crystal	space group	system	theory	remark	result
SiNF	Pmn2_1	mobile electrons	HSE06+SOC	-	S at carrier concentration 1e+18 cm⁻³ and T = 600 K -648 μV K⁻¹; S at carrier concentration 1e+19 cm⁻³ and T = 600 K -450 μV K⁻¹; S at carrier concentration 1e+20 cm⁻³ and T = 600 K -254 μV K⁻¹; S at carrier concentration 1e+21 cm⁻³ and T = 600 K -68 μV K⁻¹
Ag5PO4F2	Amm2	mobile electrons	HSE06+SOC	-	S at carrier concentration 1e+18 cm⁻³ and T = 600 K -482 μV K⁻¹; S at carrier concentration 1e+19 cm⁻³ and T = 600 K -287 μV K⁻¹; S at carrier concentration 1e+20 cm⁻³ and T = 600 K -116 μV K⁻¹
LiMo2O9As	Pmmn	holes	r2SCAN+SOC	-	S at carrier concentration 1e+18 cm⁻³ and T = 600 K 773 μV K⁻¹; S at carrier concentration 1e+19 cm⁻³ and T = 600 K 575 μV K⁻¹; S at carrier concentration 1e+20 cm⁻³ and T = 600 K 376 μV K⁻¹; S at carrier concentration 1e+21 cm⁻³ and T = 600 K 183 μV K⁻¹
ZnMg2N2	C2/m	holes	r2SCAN+SOC	The undoped crystal's own electrons and holes change the coefficient by 10 μV/K or more up to 10¹⁹ per cm³ at 900 K, and the second set's often at heavier doping and lower temperature too. Those values hang on the gap, and on giving electrons and holes the same relaxation time. r2SCAN usually makes a gap too narrow. HSE06 gives these bands a gap of 1.71 eV	S at carrier concentration 1e+18 cm⁻³ and T = 600 K 816 μV K⁻¹; S at carrier concentration 1e+19 cm⁻³ and T = 600 K 618 μV K⁻¹; S at carrier concentration 1e+20 cm⁻³ and T = 600 K 419 μV K⁻¹; S at carrier concentration 1e+21 cm⁻³ and T = 600 K 220 μV K⁻¹
CuInTeS	Cc	electrons	r2SCAN+SOC	The undoped crystal's own electrons and holes change the coefficient by 10 μV/K or more up to 10¹⁸ per cm³ at 600 K and up to 10¹⁸ at 900 K, and the second set's often at heavier doping and lower temperature too. Those values hang on the gap, and on giving electrons and holes the same relaxation time. r2SCAN usually makes a gap too narrow. HSE06 gives these bands a gap of 1.00 eV	S at carrier concentration 1e+18 cm⁻³ and T = 600 K -277 μV K⁻¹; S at carrier concentration 1e+19 cm⁻³ and T = 600 K -126 μV K⁻¹; S at carrier concentration 1e+20 cm⁻³ and T = 600 K -68 μV K⁻¹
C2H5KN3O3PS2	P-1	electrons	r2SCAN+SOC	The electrons are so heavy that they may hop rather than move in bands, which the calculation assumes	S at carrier concentration 1e+18 cm⁻³ and T = 600 K -732 μV K⁻¹; S at carrier concentration 1e+19 cm⁻³ and T = 600 K -534 μV K⁻¹; S at carrier concentration 1e+20 cm⁻³ and T = 600 K -335 μV K⁻¹; S at carrier concentration 1e+21 cm⁻³ and T = 600 K -134 μV K⁻¹
hexagonal YSF	-	mobile electrons	HSE06+SOC	-	S at carrier concentration 1e+18 cm⁻³ and T = 600 K -650 μV K⁻¹; S at carrier concentration 1e+19 cm⁻³ and T = 600 K -452 μV K⁻¹; S at carrier concentration 1e+20 cm⁻³ and T = 600 K -258 μV K⁻¹; S at carrier concentration 1e+21 cm⁻³ and T = 600 K -100 μV K⁻¹
Ba2GeO4	P2_1/c	holes	HSE06+SOC	-	S at carrier concentration 1e+18 cm⁻³ and T = 600 K 766 μV K⁻¹; S at carrier concentration 1e+19 cm⁻³ and T = 600 K 568 μV K⁻¹; S at carrier concentration 1e+20 cm⁻³ and T = 600 K 370 μV K⁻¹; S at carrier concentration 1e+21 cm⁻³ and T = 600 K 181 μV K⁻¹